compound & symmetry & system & theory & γ$_{el}$ [mJ/(mol K²)] \\
\hline
MoVP & P-62m & on the lattice of NbVP & PBEsol+DMFT & 8.163 \\
Sc4TiMnCo6 & P-3m1 & - & PBEsol+DMFT & 59.66 \\
tetragonal Sc$_{3}$TiZn$_{4}$ & #123 & - & PBEsol+DMFT & 23.608 \\
hexagonal FeMg$_{2}$Al$_{3}$Ga$_{3}$ & #189 & - & PBEsol+DMFT & 12.600 \\
VMo2TaS8 & Pmm2 & +4.5% shear strain between [010] and [100] & PBEsol+DMFT & 13.33 \\
tetragonal V$_{5}$S$_{4}$ & #87 & - & PBEsol+DMFT & 18.873 \\
orthorhombic TaVWSi$_{6}$ & #42 & - & PBEsol+DMFT & 6.948 \\
tetragonal Ni$_{6}$SiSb & #123 & - & PBEsol+DMFT & 10.744 \\